Calculated properties

According to HSE06 hybrid DFT, F replacing S in BeHgS$_2$ (Pna2$_1$) (4a position with (x, y, z) = (0.11, 0.16, 0.6)) has a (-1/+1) level relative to the valence band maximum of 1.80 eV and a (-1/+1) level's depth below the conduction band minimum of 0.78 eV. At the r2SCAN meta-GGA level, Mn replacing Al in wurtzite AlN shows a (+1/+2) level relative to the valence band maximum of 0.60 eV, a (0/+1) level relative to the valence band maximum of 1.22 eV and a (-1/0) level relative to the valence band maximum of 2.08 eV. In the lab, AlN (P63mc) shows a defect level above the valence band of 2.6 eV (for Mn, deep acceptor, photoionization absorption bands).